We ran r2SCAN on C$_{3}$Hf$_{2}$Ti (space group P$\bar{3}$m1, No. 164) and found that its energy of formation is -1.01 eV per atom.
We ran r2SCAN+rVV10 on the (100) surface of TiCoGa5 (space group P4/mmm) (no spin) and found that its surface energy is 1.38 J/m².